Task: estimate the DFT-r2SCAN result for NaAlSeS (Cc).
Answer: electron DOS effective mass 0.28 mₑ, electron effective density of states (Nc) at 300 K 3.6e+18 per cm³, energy distance from the lowest conduction band to the next 0.43 eV, hole effective mass m_p* 1.8 mₑ, valence-band density-of-states effective mass 3.6 mₑ and valence band effective density of states N_v at 300 K 1.7e+20 per cm³

Q: What does r²SCAN+U give for Li4FeCrO6 (P1)?
A: The electron DOS effective mass is 7.5 mₑ, the electron effective density of states (Nc) at 300 K is 5.2e+20 per cm³, the CB1–CB2 separation within the CBM spin channel is 0.12 eV, the hole effective mass m_p* is 6.0 mₑ, the valence-band density-of-states effective mass is 8.4 mₑ and the valence band effective density of states N_v at 300 K is 6.1e+20 per cm³.

Task: estimate the r²SCAN+rVV10 result for Mn(NH2)2F2 (C2/m).
Answer: electron DOS effective mass 5.8 mₑ, electron effective density of states (Nc) at 300 K 3.5e+20 per cm³, CB1–CB2 separation within the CBM spin channel 0.21 eV, hole effective mass m_p* 1.3 mₑ, valence-band density-of-states effective mass 6.6 mₑ and valence band effective density of states N_v at 300 K 4.3e+20 per cm³

Task: estimate the r²SCAN+U+rVV10 result for NaBiMnCl6 (P-31c).
Answer: electron DOS effective mass 2.0 mₑ, electron effective density of states (Nc) at 300 K 7.3e+19 per cm³, CB1–CB2 separation within the CBM spin channel 0.03 eV, hole effective mass m_p* 25 mₑ, valence-band density-of-states effective mass 19 mₑ and valence band effective density of states N_v at 300 K 2.1e+21 per cm³

Task: estimate the DFT-r2SCAN result for ErHPo (P-6m2).
Answer: electron DOS effective mass 1.2 mₑ, electron effective density of states (Nc) at 300 K 3.4e+19 per cm³, energy distance from the lowest conduction band to the next 0.00 eV, hole effective mass m_p* 0.26 mₑ, valence-band density-of-states effective mass 0.30 mₑ and valence band effective density of states N_v at 300 K 4e+18 per cm³

Q: What does DFT-r2SCAN give for Mg2ZnNpO6 (R3)?
A: The electron DOS effective mass is 1.9 mₑ, the electron effective density of states (Nc) at 300 K is 6.4e+19 per cm³, the CB1–CB2 separation within the CBM spin channel is 0.17 eV, the opposite-spin CB edge relative to the overall CB minimum is 0.18 eV, the valence-band density-of-states effective mass is 31 mₑ and the valence band effective density of states N_v at 300 K is 4.4e+21 per cm³.

Q: What does DFT-r2SCAN give for NH4KI2 (I41/amd)?
A: The electron DOS effective mass is 0.35 mₑ, the electron effective density of states (Nc) at 300 K is 5.2e+18 per cm³, the energy distance from the lowest conduction band to the next is 1.27 eV, the hole effective mass m_p* is 2.7 mₑ, the valence-band density-of-states effective mass is 4.7 mₑ and the valence band effective density of states N_v at 300 K is 2.6e+20 per cm³.

Q: What does DFT-r2SCAN give for CaLa2O4 (Pnma)?
A: The electron DOS effective mass is 1.3 mₑ, the electron effective density of states (Nc) at 300 K is 3.9e+19 per cm³, the energy distance from the lowest conduction band to the next is 0.33 eV, the hole effective mass m_p* is 2.2 mₑ, the valence-band density-of-states effective mass is 3.3 mₑ and the valence band effective density of states N_v at 300 K is 1.5e+20 per cm³.

Q: What does DFT-r2SCAN give for holmium orthovanadate (HoVO4) (I41/amd)?
A: The electron DOS effective mass is 1.2 mₑ, the electron effective density of states (Nc) at 300 K is 3.3e+19 per cm³, the energy distance from the lowest conduction band to the next is 0.59 eV, the hole effective mass m_p* is 4.2 mₑ, the valence-band density-of-states effective mass is 6.2 mₑ and the valence band effective density of states N_v at 300 K is 3.8e+20 per cm³.

Task: estimate the DFT-r2SCAN result for Na4SrSi3O9 (R32).
Answer: electron DOS effective mass 0.47 mₑ, electron effective density of states (Nc) at 300 K 8.1e+18 per cm³, energy distance from the lowest conduction band to the next 2.96 eV, hole effective mass m_p* 11 mₑ, valence-band density-of-states effective mass 15 mₑ and valence band effective density of states N_v at 300 K 1.4e+21 per cm³

Q: What does DFT-r2SCAN give for K2SrOsO6 (I4/m)?
A: The electron DOS effective mass is 2.2 mₑ, the electron effective density of states (Nc) at 300 K is 8.4e+19 per cm³, the energy distance from the lowest conduction band to the next is 0.58 eV, the hole effective mass m_p* is 4.1 mₑ, the valence-band density-of-states effective mass is 13 mₑ and the valence band effective density of states N_v at 300 K is 1.2e+21 per cm³.

Q: What does DFT-r2SCAN give for CsNpPuO6 (C2/m)?
A: The electron DOS effective mass is 1.9 mₑ, the electron effective density of states (Nc) at 300 K is 6.8e+19 per cm³, the CB1–CB2 separation within the CBM spin channel is 0.02 eV, the opposite-spin CB edge relative to the overall CB minimum is 0.67 eV, the hole effective mass m_p* is 5.4 mₑ and the valence-band density-of-states effective mass is 4.5 mₑ.